Task: estimate the PBEsol result for N2 Na1 Nb1 in R-3m, no. 166.
Answer: unit cell volume (hexagonal axes) 141.2 Å³, number of formula units Z 3 and volume per atom 11.77 Å³